- iron(III) niobate (FeNbO$_{4}$) (space group I4$_{1}$md): r2SCAN+U D$_{calc}$ 5.28 g/cc
- MgSc (space group P-6m2): PBE D$_{calc}$ 2.39 g/cc, cohesive energy per atom 2.73 eV atom⁻¹, density of states at the Fermi energy 1.83 per eV per atom
- Ni$_{2}$ScSn (space group P6$_{3}$/mmc): r2SCAN D$_{calc}$ 7.40 g/cc, energy relative to the most stable decomposition products 14 meV per atom, cohesive energy per atom 4.67 eV atom⁻¹, density of states at the Fermi energy 0.57 per eV per atom
- CoFeN (space group P4mm): r2SCAN D$_{calc}$ 7.24 g/cc, energy relative to the most stable decomposition products 200 meV per atom, cohesive energy per atom 4.68 eV atom⁻¹, density of states at the Fermi energy 0.52 per eV per atom
- calcium hydride bromide (CaHBr) (space group P4/nmm): r2SCAN+rVV10 D$_{calc}$ 3.47 g/cc, energy relative to the most stable decomposition products -44 meV per atom, cohesive energy per atom 3.56 eV atom⁻¹; vs lab value: density 3.38 g/cm³ (PbClF type, 298 K)
- Ba3AsI3 (space group P21/m): r2SCAN+rVV10 D$_{calc}$ 4.49 g/cc, energy relative to the most stable decomposition products 32 meV per atom, cohesive energy per atom 3.88 eV atom⁻¹
- bcc tin: r2SCAN D$_{calc}$ 7.35 g/cc, energy relative to the most stable decomposition products 246 meV per atom, cohesive energy per atom 3.01 eV atom⁻¹, density of states at the Fermi energy 0.55 per eV per atom; vs lab value: Sn (I41/amd): cohesive energy 3.13 eV per atom; Sn (β (white), I41/amd): density 7290 kg/m³, or 7.29 g/cm³ (293 K)
- Cl$_{2}$NbS$_{2}$ (space group C2/m): r2SCAN+rVV10 D$_{calc}$ 3.50 g/cc, energy relative to the most stable decomposition products -52 meV per atom, cohesive energy per atom 4.39 eV atom⁻¹; vs lab value: density 3.45 g/cm³ (monoclinic, X-ray density)
- Mn$_{2}$MoO$_{6}$Sc (space group P1): r2SCAN+U D$_{calc}$ 4.98 g/cc, energy relative to the most stable decomposition products 33 meV per atom
- NaNb$_{3}$Se$_{6}$ (space group P-62m): r2SCAN D$_{calc}$ 5.22 g/cc, cohesive energy per atom 4.67 eV atom⁻¹, density of states at the Fermi energy 0.67 per eV per atom
- HfTa2 (space group P-3m1): r2SCAN D$_{calc}$ 15.50 g/cc, energy relative to the most stable decomposition products 99 meV per atom, cohesive energy per atom 7.33 eV atom⁻¹, density of states at the Fermi energy 1.35 per eV per atom
- lanthanum niobate (LaNbO$_{4}$) (space group I4$_{1}$/a): PBEsol D$_{calc}$ 5.93 g/cc; vs lab value: LaNbO4 (monoclinic, C2/c): density 5.906 g/cm³ (powder, X-ray density, XRD unit cell)
- Au$_{3}$Bi$_{2}$K$_{3}$ (space group P6$_{3}$mc): r2SCAN+rVV10 D$_{calc}$ 6.71 g/cc, energy relative to the most stable decomposition products 60 meV per atom, cohesive energy per atom 2.76 eV atom⁻¹
- thorium monotelluride (ThTe) (space group Fm-3m): r2SCAN D$_{calc}$ 9.46 g/cc, energy relative to the most stable decomposition products 75 meV per atom, cohesive energy per atom 5.27 eV atom⁻¹, density of states at the Fermi energy 0.81 per eV per atom; vs lab value: ThTe (CsCl type, Pm-3m): density 10.63 g/cm³ (X-ray density)
- cubic perovskite CsMgCl3 (space group Pm-3m): r2SCAN+rVV10 D$_{calc}$ 3.42 g/cc, cohesive energy per atom 3.64 eV atom⁻¹; vs lab value: CsMgCl3 (hexagonal, CsNiCl3 type, P63/mmc): density 3.07 g/cm³ (single crystal, directly measured density)
- rock-salt lanthanum bismuthide: PBEsol D$_{calc}$ 8.20 g/cc, density of states at the Fermi energy 0.14 per eV per atom
- cubic perovskite lead hafnate: r2SCAN+rVV10 D$_{calc}$ 10.29 g/cc, energy relative to the most stable decomposition products 52 meV per atom, cohesive energy per atom 6.44 eV atom⁻¹
- AuCu3-type In$_{3}$Y (space group Pm-3m): r2SCAN D$_{calc}$ 7.33 g/cc, energy relative to the most stable decomposition products -96 meV per atom, cohesive energy per atom 3.36 eV atom⁻¹, density of states at the Fermi energy 0.49 per eV per atom
- F$_{4}$O$_{2}$P$_{2}$ (space group P-1): r2SCAN+D4 D$_{calc}$ 2.42 g/cc
- CaZrTeO6 (space group P312): r2SCAN D$_{calc}$ 4.78 g/cc, energy relative to the most stable decomposition products 43 meV per atom, cohesive energy per atom 5.52 eV atom⁻¹
- TiNiSi (space group F-43m): PBEsol D$_{calc}$ 5.327 g/cc, average nearest-neighbor distance 2.389 Å, cell parameter a 5.517 Å, ⟨d$_{NN}$⟩ (Si site, 4-fold coordination) 2.389 Å
- LiGaSe2 (space group R32): PBE D$_{calc}$ 3.23 g/cc, energy relative to the most stable decomposition products 102 meV per atom, cohesive energy per atom 3.18 eV atom⁻¹; vs lab value: LiGaSe2 (Pna21): density 4.24 g/cm³ (single crystal, calculated from X-ray cell)
- Cs$_{2}$O$_{5}$V$_{2}$ (space group C2/m): r2SCAN D$_{calc}$ 4.74 g/cc, energy relative to the most stable decomposition products 43 meV per atom, cohesive energy per atom 5.25 eV atom⁻¹
- Zr3I5Cl (space group P21/m): r2SCAN+rVV10 D$_{calc}$ 5.63 g/cc, energy relative to the most stable decomposition products 30 meV per atom, cohesive energy per atom 4.13 eV atom⁻¹